Computed values

r2SCAN meta-GGA predicts that monoclinic Hf3NiPdPtAlSnSb [Cm] has a bulk modulus B of 140 GPa.
r2SCAN meta-GGA gives monoclinic Pt5Si4 [P21/m] a bulk modulus B of 184 GPa.
GGA-PBEsol predicts that orthorhombic Zr2BP [Cmcm] has a bulk modulus B of 130 GPa.
r2SCAN meta-GGA gives Mg3AlHf12C4N12 [Im-3m] a bulk modulus B of 252 GPa.